Computed values

crystal	symmetry	theory	result
NbYON2	Pmc2_1	DFT (r2SCAN)	unit cell volume 248.4 Å³; number of atoms in the cell 20
ScCaAs	P4/nmm	DFT (r2SCAN)	unit cell volume 140.8 Å³; number of atoms in the cell 6
BST50	R3m	BEEF-vdW	unit cell volume (hexagonal axes, 30 atoms) 391.2 Å³
CuNd2SbO7	Imma	r2SCAN+U	unit cell volume 566.3 Å³; number of atoms in the cell 44